Simulation summary

We ran PBEsol on PuRu2 in No. 194 and found that its unit cell volume (12 atoms) is 200.6 Å³.
We ran r2SCAN+rVV10 on ReNF5 in P-1 and found that its unit cell volume (14 atoms) is 188.6 Å³.
When BiAs2Te3I3 in No. 12 is calculated with r2SCAN+rVV10, the unit cell volume is 1386 Å³ and the number of formula units Z is 4.
We ran PBE+U on Na2MnSiO5 in No. 129 and found that its unit cell volume (18 atoms) is 215.3 Å³ and its volume per atom is 11.96 Å³.
We ran r2SCAN+D4 on C2N2S in No. 63 and found that its unit cell volume is 380.2 Å³, its number of formula units Z is 4 and its volume per atom is 19.01 Å³.
We ran r2SCAN on Ba2MoO5 in No. 33 and found that its unit cell volume is 495.0 Å³, its number of formula units Z is 4 and its volume per atom is 15.47 Å³.
When TlPaO3 in No. 227 is calculated with r2SCAN, the unit cell volume is 1523 Å³ and the number of formula units Z is 16.
When Ag4HgGe2S7 in No. 9 is calculated with r2SCAN, the unit cell volume (56 atoms) is 1268 Å³ and the volume per atom is 22.64 Å³.
We ran r2SCAN on rock-salt LuTe in Fm-3m and found that its unit cell volume is 218.1 Å³, its number of formula units Z is 4 and its volume per atom is 27.26 Å³.
When calcium thioaluminate (CaAl2S4) in No. 166 is calculated with rVV10, the unit cell volume (hexagonal axes) is 475.1 Å³ and the number of atoms in the cell is 21.
We ran PET-OMAD-S (machine-learned potential) on CaCo2Se4 in No. 227 and found that its unit cell volume is 1158 Å³ and its number of atoms in the cell is 56.
When Co2CuAl in No. 156 is calculated with PET-OMat-S (machine-learned potential), the unit cell volume is 47.96 Å³ and the number of formula units Z is 1.
We ran r2SCAN on Mn2In2Ti4N5 in No. 164 and found that its unit cell volume is 156.8 Å³ and its number of atoms in the cell is 13.
We ran MACE-MPA-0 (machine-learned potential) on ordered Rb0.5Li0.5TaO3 in No. 38 and found that its unit cell volume is 263.7 Å³ and its number of atoms in the cell is 20.
We ran PBE+D3(BJ) on vanadium diselenide (VSe2) in No. 164 (remark: not the ground state) and found that its unit cell volume (Z = 1) is 56.40 Å³.
We ran SCAN on palladium (Pd) and found that its unit cell volume is 59.47 Å³, its number of atoms in the cell is 4 and its volume per atom is 14.87 Å³.
We ran r2SCAN on bcc titanium and found that its unit cell volume is 34.43 Å³ and its number of atoms in the cell is 2.
When MgBeCd4Se2Te4 in C2 is calculated with r2SCAN, the unit cell volume is 725.9 Å³ and the number of formula units Z is 2.
We ran r2SCAN on Na2HgTe in No. 225 and found that its unit cell volume is 439.7 Å³ and its number of atoms in the cell is 16.
When BaSr2Zr2SnO9 in No. 65 is calculated with r2SCAN, the unit cell volume is 425.5 Å³, the number of atoms in the cell is 30 and the volume per atom is 14.18 Å³.
When CeTe3 in Cmcm is calculated with PBE+D3(BJ), the unit cell volume is 477.2 Å³, the number of formula units Z is 4 and the volume per atom is 29.82 Å³.
We ran r2SCAN on ordered Ag2SnSTe1.5Se0.5 in No. 1 and found that its unit cell volume is 351.1 Å³, its number of atoms in the cell is 12 and its volume per atom is 29.26 Å³.
When CuSnO2 in No. 99 is calculated with rVV10, the unit cell volume (4 atoms) is 64.66 Å³.
When BaNaSeF in No. 129 is calculated with PBEsol, the unit cell volume (8 atoms) is 188.5 Å³.
We ran HSE03+SOC on AgPtAs in No. 216 and found that its unit cell volume is 230.1 Å³ and its number of formula units Z is 4.
When Lu4Mo5Re3 in No. 166 is calculated with r2SCAN, the unit cell volume (hexagonal axes, Z = 3) is 667.8 Å³ and the volume per atom is 18.55 Å³.
We ran PBE+D3(BJ) on W3MoS8 in Imm2 and found that its unit cell volume is 417.1 Å³ and its number of formula units Z is 2.
We ran PET-OMat-S (machine-learned potential) on TbAgTe2 in No. 113 and found that its unit cell volume is 240.5 Å³ and its number of atoms in the cell is 8.
When InAl5P4As2 in No. 156 is calculated with PET-OMat-S (machine-learned potential), the unit cell volume is 270.9 Å³ and the number of atoms in the cell is 12.
When rock-salt TiN in Fm-3m is calculated with LDA, the unit cell volume (Z = 4) is 73.26 Å³.
We ran PBE on ordered In0.5Ga0.5P0.5Sb0.5 in No. 6 and found that its unit cell volume (8 atoms) is 225.4 Å³.
When NbCoSi in No. 216 is calculated with rSCAN, the unit cell volume is 175.1 Å³, the number of atoms in the cell is 12 and the volume per atom is 14.60 Å³.